Simulation summary

tetragonal zircon BiVO$_{4}$ was studied in r2SCAN+D3(BJ)-ATM, where its cell volume (Z = 4) equals 341.2 Å³ and its volume per atom equals 14.22 Å³.